Computed values

According to r2SCAN, Sc12Ni5In [Immm] has an energy of formation of -0.37 eV/atom.

According to PBEsol, In4AlP4Sb [R3m] (+1% uniaxial strain along [0001]) has an energy relative to the unstrained cell of 0.814 meV/atom and a uniaxial stress, positive in tension of 1.025 GPa.

According to r2SCAN, CaMg2Ga2 [I4/mmm] has a plasma frequency of 5.18 eV, a rms Fermi velocity of 6.88 ×10⁵ m/s, a resistivity times mean free path of 14.0 ×10⁻¹⁶ Ω m², a lowest plasma frequency of 4.79 eV, a highest plasma frequency of 5.37 eV and a resistivity times mean free path along best axis of 13.2 ×10⁻¹⁶ Ω m².

According to r2SCAN, ordered Mg1.5Zn0.5Ga [Cmmm] has a permittivity at 633 nm (ε1) of -14 and a permittivity at 633 nm (ε2) of 14.

According to r2SCAN, AgBiOSe [P4/nmm] has an electron mass (in the ab plane) of 0.18 m_e and an electron mass (along c) of 0.37 m_e.

At the r²SCAN + spin-orbit coupling level, free carriers (electrons) in YIn(PO4)2 [I-4m2] shows a highest power factor over relaxation time (300 K) of 3.0 ×10¹⁰ W/(m K² s), a highest power factor over relaxation time (600 K) of 8.3 ×10¹⁰ W/(m K² s) and a highest power factor over relaxation time (900 K) of 15 ×10¹⁰ W/(m K² s).

According to r2SCAN, AgPt2S4 [Fd-3m] has a unscreened plasma energy of free electrons of 3.13 eV, a lowest plasmon of 1.20 eV, a width of clear window above plasmon of 0.00 eV, a sunlight absorbed by an opaque piece of 60 %, a daylight through a 10 nm film of 33 % and a mean interband ε2 from 800 to 2500 nm of 6.4.

At the PET-MAD-S 1.6 (machine-learned potential) level, the (11-20) surface of AgCl [R3m] (6.3 Å film) (remark: doubtful: the cells may differ in a second way, such as a distortion that only some of them made, so their differences needn't come from the stated change) shows a surface energy of 0.10 J/m2.

At the r²SCAN shifted to the HSE06 gap level, Ba4MnN4 [P-1] shows a refractive index at 589 nm (at 38° from c) of 2.24, a refractive index at 589 nm (at 17° from a) of 2.18 and a refractive index at 589 nm (at 19° from b) of 2.93.

According to r2SCAN, Hf3Zr3TaN8 [R-3m] has a states at the Fermi level per eV per atom of its element (Hf 5d) of 0.25, a states at the Fermi level per eV per atom of its element (Zr 4d) of 0.47, a states at the Fermi level per eV per atom of its element (Ta 5d) of 0.58 and a states at the Fermi level per eV per atom of its element (N 2p) of 0.089.

At the r²SCAN+rVV10 level, Y3Se4 [C2/m] shows an elastic constant (C44) of 31.3 GPa, an elastic constant (C55) of 36.3 GPa, an elastic constant (C66) of 48.1 GPa, an elastic constant (C15) of 3.5 GPa, an elastic constant (C25) of -7.5 GPa and an elastic constant (C35) of 23.8 GPa.

At the r2SCAN level, Fe2NiB (111) [Pnma] shows a surface energy of 2.43 J/m2.

According to r2SCAN, L21 YPd2In has a superconducting gap of 0.21 meV, a gap spread of 49 %, a London penetration depth of 43 nm, a coherence length of 450 nm, a Sommerfeld coefficient with phonon enhancement of 7.3 mJ/(K² mol of formula units) and a states of both spins at Fermi level of 0.48 per eV per atom.

At the r2SCAN level, YZr11 [P6/mmm] shows a reflectance (450 nm) of 58 %, a reflectance (550 nm) of 58 %, a reflectance (633 nm) of 61 % and a reflectance (650 nm) of 61 %.

At the LDA level, Hf3Ir4Si4 [Immm] shows a bulk modulus of 241 GPa.

At the r²SCAN+rVV10 level, C14H12N2O4SZn [P-1] shows a field gradient Vzz (Zn) of 3.98 ×10²¹ V/m², a field gradient's asymmetry (Zn) of 0.85, a quadrupole coupling size (Zn) of 11.7 MHz, a highest NQR line (Zn) of 3.18 MHz, a field gradient Vzz (S) of -3.75 ×10²¹ V/m² and a field gradient's asymmetry (S) of 0.90.